Calculated properties

## Nb<sub>3</sub>Ni<sub>5</sub>Sb<sub>5</sub> (#5)
PBE results
conventional cell volume: 520.0 Å³
number of formula units Z: 2

## Hf2CN (R-3m)
PBEsol results
unit cell volume (hexagonal axes): 283.1 Å³
number of formula units Z: 6

## Li4TiO4 (Cmcm)
r2SCAN results
unit cell volume (36 atoms): 355.0 Å³

## CaZn<sub>2</sub>WO<sub>6</sub> (#146)
r2SCAN+D3(BJ) results
cell volume (hexagonal axes): 352.6 Å³
number of atoms in the cell: 30
volume per atom: 11.75 Å³

## IrRhNiAl<sub>3</sub> (#156)
LDA results
conventional cell volume (Z = 1): 75.78 Å³

## silicon(IV) selenide (SiSe<sub>2</sub>) (#122)
HSE06 results
unit cell volume (72 atoms): 5981 Å³

## Ca3ZnF8 (Cmmm)
PBEsol results
unit-cell volume: 351.1 Å³
number of formula units Z: 2

## TaSnSSe<sub>3</sub> (#156)
rVV10 results
volume of the unit cell: 142.4 Å³
number of formula units Z: 1

## Ta2Be (I4/mcm)
PET-OMAD-S (machine-learned potential) results
conventional cell volume (Z = 4): 173.5 Å³

## Sr<sub>3</sub>MgAg<sub>2</sub> (#123)
r2SCAN+SOC results
unit cell volume: 191.6 Å³
number of formula units Z: 1

## ScNbN<sub>2</sub> (#166)
PBEsol results
unit cell volume (hexagonal axes): 127.9 Å³
number of formula units Z: 3

## Ba<sub>2</sub>ZrHfO<sub>6</sub> (#225)
r2SCAN results
unit cell volume: 588.9 Å³
number of atoms in the cell: 40
volume per atom: 14.72 Å³

## UAs2 (P4/nmm)
r2SCAN results
volume of the unit cell (6 atoms): 131.5 Å³
volume per atom: 21.91 Å³

## NiCoPd6 (P4/mmm)
PBEsol results
cell volume V: 109.2 Å³
number of formula units Z: 1

## Hg2Zn3S5 (R3m)
PBEsol results
volume of the unit cell (hexagonal axes): 645.3 Å³
number of formula units Z: 3
volume per atom: 21.51 Å³

## Ta<sub>3</sub>Os (#225)
PBE results
unit cell volume (16 atoms): 271.0 Å³

## HfTi<sub>2</sub>AlN (#123)
r2SCAN results
unit-cell volume: 74.60 Å³
number of formula units Z: 1

## V3TeCl4 (Cm)
r2SCAN results
unit-cell volume: 372.6 Å³
number of atoms in the cell: 16

## GeGaSbSe (#156)
rVV10 results
cell volume V: 112.6 Å³
number of formula units Z: 1

## HfZrSnSe<sub>6</sub> (#149)
optB88-vdW results
cell volume V (9 atoms): 240.3 Å³

## Ta3W4 (I4/mmm)
r2SCAN results
conventional cell volume: 233.4 Å³
number of atoms in the cell: 14

## Cd2MgTe3 (Imm2)
r2SCAN results
unit-cell volume: 417.0 Å³
number of atoms in the cell: 12
volume per atom: 34.75 Å³

## Cs<sub>2</sub>RbGaF<sub>6</sub> (#225)
r2SCAN results
unit-cell volume (Z = 4): 767.2 Å³

## InGa<sub>2</sub>AlAs<sub>4</sub> (#156)
GFN1-xTB (tight binding) results
unit cell volume: 189.9 Å³
number of formula units Z: 1